Computed values

Y₂CuIn₈ intermetallic (P4/mmm)
functional: r²SCAN
L*: 87
CIE 1976 a* coordinate: 0.00
CIELAB b* (+ yellow, − blue): 2
C* (CIELAB color): 2

Ca₂ZnSn₂ intermetallic (C2/m)
functional: r²SCAN
L*: 78
CIE 1976 a* coordinate: 1
CIELAB b* (+ yellow, − blue): -3
C* (CIELAB color): 3

Sb₄Te₂Se (R-3m)
functional: r²SCAN+rVV10
L*: 85
CIE 1976 a* coordinate: -2
CIELAB b* (+ yellow, − blue): -2
C* (CIELAB color): 3

BaLaAl₂Ge₂ (barium lanthanum aluminum germanide) (P-3m1)
functional: r²SCAN
L*: 72
CIE 1976 a* coordinate: 2
CIELAB b* (+ yellow, − blue): 3
C* (CIELAB color): 3

Sc₅CoAl₄ intermetallic (P4/mmm)
functional: r²SCAN
L*: 79
CIE 1976 a* coordinate: -1
CIELAB b* (+ yellow, − blue): 2
C* (CIELAB color): 2

IrPt₄ intermetallic (I4/m)
functional: r²SCAN
L*: 90
CIE 1976 a* coordinate: 0.00
CIELAB b* (+ yellow, − blue): 2
C* (CIELAB color): 2

ScCo₂B₂ (scandium cobalt boride) (I4/mmm)
functional: r²SCAN
L*: 77
CIE 1976 a* coordinate: 1
CIELAB b* (+ yellow, − blue): 1
C* (CIELAB color): 1

Ni₇Sn intermetallic (Fm-3m)
functional: r²SCAN
L*: 83
CIE 1976 a* coordinate: -1
CIELAB b* (+ yellow, − blue): 2
C* (CIELAB color): 2

Pt7Sb (Fm-3m)
functional: r²SCAN
L*: 83
CIE 1976 a* coordinate: -4
CIELAB b* (+ yellow, − blue): 4
C* (CIELAB color): 6

La3Au4Sn2 (C2/m)
functional: r²SCAN
L*: 76
CIE 1976 a* coordinate: 1
CIELAB b* (+ yellow, − blue): 7
C* (CIELAB color): 7

LaMgPd₂In₄ intermetallic (Amm2)
functional: r²SCAN
L*: 80
CIE 1976 a* coordinate: 1
CIELAB b* (+ yellow, − blue): 1
C* (CIELAB color): 1

SnTaS₄ (tin tantalum sulfide) (C2/m)
functional: r²SCAN+rVV10
L*: 64
CIE 1976 a* coordinate: 1
CIELAB b* (+ yellow, − blue): 1
C* (CIELAB color): 2

Y₂AgZn₄Al₃ intermetallic (P-4m2)
functional: r²SCAN
L*: 77
CIE 1976 a* coordinate: 0.00
CIELAB b* (+ yellow, − blue): 1
C* (CIELAB color): 1

Y₄RuZn₃ intermetallic (Pmmm)
functional: r²SCAN
L*: 76
CIE 1976 a* coordinate: -2
CIELAB b* (+ yellow, − blue): 1
C* (CIELAB color): 3

Mg₂NbB₆ (magnesium niobium boride) (P6/mmm)
functional: r²SCAN
L*: 71
CIE 1976 a* coordinate: 0.00
CIELAB b* (+ yellow, − blue): 1
C* (CIELAB color): 1

ZrNiRhPt (Pmmm)
functional: r²SCAN
L*: 82
CIE 1976 a* coordinate: -3
CIELAB b* (+ yellow, − blue): -2
C* (CIELAB color): 4

MoFe₄Ru intermetallic (F-43m)
functional: r²SCAN
L*: 83
CIE 1976 a* coordinate: 1
CIELAB b* (+ yellow, − blue): 1
C* (CIELAB color): 1

Ta₂Se (tantalum selenide) (C2/m)
functional: r²SCAN
L*: 76
CIE 1976 a* coordinate: 0.00
CIELAB b* (+ yellow, − blue): 3
C* (CIELAB color): 3

Ca₂FePdN (calcium iron palladium nitride) (P4/mmm)
functional: r²SCAN
L*: 78
CIE 1976 a* coordinate: -1
CIELAB b* (+ yellow, − blue): 4
C* (CIELAB color): 4

Ni₅Al₃Si₂ (nickel aluminum silicide) (Cmcm)
functional: r²SCAN
L*: 71
CIE 1976 a* coordinate: 5
CIELAB b* (+ yellow, − blue): 4
C* (CIELAB color): 6

Hf₃Si₂ (hafnium silicide) (P4/mbm)
functional: r²SCAN
L*: 75
CIE 1976 a* coordinate: 0.00
CIELAB b* (+ yellow, − blue): 4
C* (CIELAB color): 4

Zn2Ga4Al (R-3m)
functional: r²SCAN
L*: 97
CIE 1976 a* coordinate: 0.00
CIELAB b* (+ yellow, − blue): 1
C* (CIELAB color): 1

Ca₂Pt₄Ga₃Sb (calcium platinum gallium antimonide) (P-4m2)
functional: r²SCAN
L*: 83
CIE 1976 a* coordinate: 2
CIELAB b* (+ yellow, − blue): 6
C* (CIELAB color): 7

Ba₂Zr₂O₅ (barium zirconium oxide) (Imma)
functional: r²SCAN
L*: 44
CIE 1976 a* coordinate: 1
CIELAB b* (+ yellow, − blue): -3
C* (CIELAB color): 3

TaWSi₄ (tantalum tungsten silicide) (C2/m)
functional: r²SCAN
L*: 75
CIE 1976 a* coordinate: -5
CIELAB b* (+ yellow, − blue): 0.00
C* (CIELAB color): 5

Ti₄W₂C₃P₃ (C2/c)
functional: r²SCAN
L*: 76
CIE 1976 a* coordinate: 0.00
CIELAB b* (+ yellow, − blue): 2
C* (CIELAB color): 2

BaPuTi₂O₆ (barium plutonium titanium oxide) (P4/mmm)
functional: r²SCAN+U
L*: 42
CIE 1976 a* coordinate: -3
CIELAB b* (+ yellow, − blue): -3
C* (CIELAB color): 4

VRu₅Ga₄ intermetallic (P4/mmm)
functional: r²SCAN
L*: 76
CIE 1976 a* coordinate: 1
CIELAB b* (+ yellow, − blue): -3
C* (CIELAB color): 4

MoNi₄Rh intermetallic (F-43m)
functional: r²SCAN
L*: 88
CIE 1976 a* coordinate: 0.00
CIELAB b* (+ yellow, − blue): 7
C* (CIELAB color): 7

Y₃Zr₃Rh₉Si₂ (yttrium zirconium rhodium silicide) (P-62m)
functional: r²SCAN
L*: 76
CIE 1976 a* coordinate: 2
CIELAB b* (+ yellow, − blue): 4
C* (CIELAB color): 5

CaW₂Al₄ intermetallic (I4/mmm)
functional: r²SCAN
L*: 73
CIE 1976 a* coordinate: -1
CIELAB b* (+ yellow, − blue): 3
C* (CIELAB color): 3

LaRhAs₂ (lanthanum rhodium arsenide) (R-3m)
functional: r²SCAN
L*: 75
CIE 1976 a* coordinate: 1
CIELAB b* (+ yellow, − blue): 4
C* (CIELAB color): 4